According to r2SCAN meta-GGA, Heusler Ir2MnAl [Fm-3m] has a wavelength (dip in reflectance) of 500 nm and a reflectance (dip in reflectance) of 47 %. According to r2SCAN meta-GGA, LaCu2Al2 [I4/mmm, no. 139] has a wavelength (dip in reflectance) of 620 nm and a reflectance (dip in reflectance) of 51 %.